Formula  Space group  Theory  Remark  Result
Hg2HfCl6  P-1  rev-vdW-DF2  -  unit-cell volume (Z = 1) 234.5 Å³
Mg₂Co₃Ni  P6₃/mmc  r2SCAN  -  unit-cell volume 157.1 Å³; number of formula units Z 2
PtS₂  P3̄m1  MACE-MPA-0+D3(BJ) (machine-learned potential)  doubtful: it relaxed to a cell whose proportions differ from the given one's by over 8%  unit-cell volume 54.80 Å³; number of atoms in the cell 3; volume per atom 18.27 Å³
Zr₂PdCu₃In₂  P4̄m2  MACE-MPA-0 (machine-learned potential)  -  unit-cell volume 137.2 Å³; number of atoms in the cell 8
antifluorite Mg₂Sn  -  SCAN  -  unit-cell volume 308.8 Å³; number of atoms in the cell 12
CdMnTe₂  P3m1  PBEsol  not the ground state  unit-cell volume 129.2 Å³; number of atoms in the cell 4
NaNbSe2  P63/mmc  PET-MAD-S 1.6 (machine-learned potential)  -  unit-cell volume 163.7 Å³; number of formula units Z 2
zincochromite (ZnCr₂O₄)  -  HSE06  -  unit-cell volume 575.7 Å³; number of formula units Z 8